Simulation summary

| compound | symmetry | theory | result |
|---|---|---|---|
| hexagonal Nb4AlGeC2 | #187 | r2SCAN+D3(BJ)-ATM | volume of the conventional unit cell (8 atoms) 114.6 Å³ |
| tetragonal Ti2RuAl | #123 | DFT (LDA) | volume of the conventional unit cell (Z = 1) 58.02 Å³ |
| hexagonal Re3C2 | #187 | DFT-r2SCAN | volume of the conventional unit cell (Z = 2) 109.0 Å³ |
| Ti2Ru3Al | P4/mmm | MS-B86bl | volume of the conventional unit cell 84.64 Å³; number of atoms in the cell 6 |